First-principles data

(110)-oriented AgPdF5 surface (Immm), a half layer of F termination above F and AgPdF2 by DFT (r2SCAN) → WF 7.70 eV
(100)-oriented SmPt2Si2 surface (P4/nmm), SmPt2Si2 termination above SmPt2Si2 by DFT (r2SCAN) → WF 4.24 eV
(001)-oriented BaGe2P2 surface (P4_2mc), a half layer of Ba termination above Ba and 2 Ge by DFT (r2SCAN) → WF 2.36 eV
(10-10)-oriented Zr5NiSn3 surface (P6_3/mcm), without spin polarization by DFT-PBEsol → WF 4.35 eV